Crystal	Space group	Method	Remark	Result	experimental value
Sr₆YRh(BO₃)₆	R3̄, rhombohedral	r²SCAN	-	highest phonon frequency ω_max 1349 cm-1; maximum ω_LO(Γ) 1349 cm-1; phonon band centre 475 cm-1; Debye temperature Θ_D based on the mean phonon frequency ⟨ω⟩ 912 K; largest phonon band gap 250 cm-1; ZPVE 88.4 meV/atom	-
ilmenite-type manganese metastannate	-	r2SCAN+U	-	highest phonon frequency ω_max 635 cm-1; maximum ω_LO(Γ) 624 cm-1; phonon band centre 339 cm-1; Debye temperature Θ_D based on the mean phonon frequency ⟨ω⟩ 651 K; largest phonon band gap 36 cm-1; ZPVE 63.1 meV/atom	-
PdSn	Pnma	r²SCAN	-	highest phonon frequency ω_max 190 cm-1; phonon band centre 123 cm-1; Debye temperature Θ_D based on the mean phonon frequency ⟨ω⟩ 236 K; largest phonon band gap 0 cm-1; ZPVE 22.9 meV/atom; gravimetric heat capacity at constant volume (298 K) 0.214 kJ/(kg K)	-
SrFe2O4	P21/m	r2SCAN+U	-	highest phonon frequency ω_max 620 cm-1; maximum ω_LO(Γ) 589 cm-1; phonon band centre 325 cm-1; Debye temperature Θ_D based on the mean phonon frequency ⟨ω⟩ 623 K; largest phonon band gap 0 cm-1; ZPVE 60.4 meV/atom	-
barium neodymium scandium oxide (BaNd₂Sc₂O₇)	P4₂/mnm, tetragonal	r²SCAN	-	highest phonon frequency ω_max 711 cm-1; phonon band centre 301 cm-1; Debye temperature Θ_D based on the mean phonon frequency ⟨ω⟩ 578 K; largest phonon band gap 83 cm-1; ZPVE 56.0 meV/atom; gravimetric heat capacity at constant volume (298 K) 0.391 kJ/(kg K)	-
magnesium nickel oxide (MgNi₄O₈)	R3̄m, rhombohedral	r2SCAN+U	-	highest phonon frequency ω_max 680 cm-1; maximum ω_LO(Γ) 674 cm-1; phonon band centre 445 cm-1; Debye temperature Θ_D based on the mean phonon frequency ⟨ω⟩ 854 K; largest phonon band gap 0 cm-1; ZPVE 82.8 meV/atom	-
CaZr(SO₄)₃	R3c, rhombohedral	r²SCAN	-	highest phonon frequency ω_max 1355 cm-1; phonon band centre 502 cm-1; Debye temperature Θ_D based on the mean phonon frequency ⟨ω⟩ 963 K; largest phonon band gap 276 cm-1; ZPVE 93.4 meV/atom; gravimetric heat capacity at constant volume (298 K) 0.652 kJ/(kg K)	-
tantalum niobium oxide (TaNb₂O₆)	P4₂/mnm, tetragonal	r²SCAN	has imaginary modes; may be too low, without LO-TO splitting	highest phonon frequency ω_max 841 cm-1	-
magnesium gallium fluoride (MgGaF₆)	Fm3̄m, cubic	r²SCAN	may be too low, without LO-TO splitting	highest phonon frequency ω_max 612 cm-1	-
iron indium aluminum oxide (FeIn₂AlO₆)	R3, rhombohedral	r2SCAN+U	-	highest phonon frequency ω_max 678 cm-1; maximum ω_LO(Γ) 671 cm-1; phonon band centre 371 cm-1; Debye temperature Θ_D based on the mean phonon frequency ⟨ω⟩ 712 K; largest phonon band gap 20 cm-1; ZPVE 69.0 meV/atom	-
Ca₅As₄P₄	C2/m, monoclinic	r²SCAN	-	highest phonon frequency ω_max 476 cm-1; maximum ω_LO(Γ) 475 cm-1; phonon band centre 198 cm-1; Debye temperature Θ_D based on the mean phonon frequency ⟨ω⟩ 380 K; largest phonon band gap 69 cm-1; ZPVE 36.9 meV/atom	-
PrB3O6	C2/c	r²SCAN	-	highest phonon frequency ω_max 1566 cm-1; maximum ω_LO(Γ) 1566 cm-1; phonon band centre 601 cm-1; Debye temperature Θ_D based on the mean phonon frequency ⟨ω⟩ 1154 K; largest phonon band gap 43 cm-1; ZPVE 111.9 meV/atom	-
Rb₂CaP₂O₆	R3̄m, rhombohedral	r²SCAN	-	highest phonon frequency ω_max 1156 cm-1; maximum ω_LO(Γ) 1156 cm-1; phonon band centre 394 cm-1; Debye temperature Θ_D based on the mean phonon frequency ⟨ω⟩ 756 K; largest phonon band gap 252 cm-1; ZPVE 73.3 meV/atom	-
AlWO4	Cmmm	r2SCAN+U	-	highest phonon frequency ω_max 886 cm-1; phonon band centre 430 cm-1; Debye temperature Θ_D based on the mean phonon frequency ⟨ω⟩ 824 K; largest phonon band gap 0 cm-1; ZPVE 79.9 meV/atom; gravimetric heat capacity at constant volume (298 K) 0.379 kJ/(kg K)	-
strontium copper ruthenium oxide (Sr₆CuRu₂O₁₂)	C2/m, monoclinic	r²SCAN	-	highest phonon frequency ω_max 767 cm-1; maximum ω_LO(Γ) 763 cm-1; phonon band centre 287 cm-1; Debye temperature Θ_D based on the mean phonon frequency ⟨ω⟩ 550 K; largest phonon band gap 20 cm-1; ZPVE 53.3 meV/atom	-
B20 CoGe	P213	r²SCAN	may be too low, without LO-TO splitting	highest phonon frequency ω_max 304 cm-1	-
CuInSiTe₄	I4̄, tetragonal	r2SCAN+rVV10	-	highest phonon frequency ω_max 370 cm-1; maximum ω_LO(Γ) 360 cm-1; phonon band centre 141 cm-1; Debye temperature Θ_D based on the mean phonon frequency ⟨ω⟩ 270 K; largest phonon band gap 123 cm-1; ZPVE 26.1 meV/atom	-
MnFe6Ge6	P6/mmm	r²SCAN	-	highest phonon frequency ω_max 333 cm-1; phonon band centre 184 cm-1; Debye temperature Θ_D based on the mean phonon frequency ⟨ω⟩ 354 K; largest phonon band gap 0 cm-1; ZPVE 34.3 meV/atom; gravimetric heat capacity at constant volume (298 K) 0.365 kJ/(kg K)	-
sodium cadmium oxide (Na₁₄Cd₂O₉)	P3̄, trigonal	r²SCAN	-	highest phonon frequency ω_max 502 cm-1; maximum ω_LO(Γ) 493 cm-1; phonon band centre 241 cm-1; Debye temperature Θ_D based on the mean phonon frequency ⟨ω⟩ 462 K; largest phonon band gap 20 cm-1; ZPVE 44.8 meV/atom	-
Bi2Sn3Se6	R-3m	r2SCAN+rVV10	-	highest phonon frequency ω_max 175 cm-1; phonon band centre 95 cm-1; Debye temperature Θ_D based on the mean phonon frequency ⟨ω⟩ 183 K; largest phonon band gap 0 cm-1; ZPVE 17.7 meV/atom; gravimetric heat capacity at constant volume (298 K) 0.216 kJ/(kg K)	-
Pt	Fm-3m	r²SCAN	-	highest phonon frequency ω_max 192 cm-1; phonon band centre 117 cm-1; Debye temperature Θ_D based on the mean phonon frequency ⟨ω⟩ 224 K; largest phonon band gap 0 cm-1; ZPVE 21.7 meV/atom; gravimetric heat capacity at constant volume (298 K) 0.124 kJ/(kg K)	Debye temperature 240 K (low-temperature value)
NaC6O2Br4	P21/c	r2SCAN+rVV10	may be too low, without LO-TO splitting	highest phonon frequency ω_max 1583 cm-1	-
Ca₂Pd₂In intermetallic	C2/c, monoclinic	r²SCAN	-	highest phonon frequency ω_max 206 cm-1; phonon band centre 126 cm-1; Debye temperature Θ_D based on the mean phonon frequency ⟨ω⟩ 241 K; largest phonon band gap 0 cm-1; ZPVE 23.4 meV/atom; gravimetric heat capacity at constant volume (298 K) 0.296 kJ/(kg K)	-
Ga₂Te₅ (digallium pentatelluride)	C2/m, monoclinic	r2SCAN+rVV10	-	highest phonon frequency ω_max 253 cm-1; phonon band centre 114 cm-1; Debye temperature Θ_D based on the mean phonon frequency ⟨ω⟩ 219 K; largest phonon band gap 18 cm-1; ZPVE 21.3 meV/atom; gravimetric heat capacity at constant volume (298 K) 0.218 kJ/(kg K)	-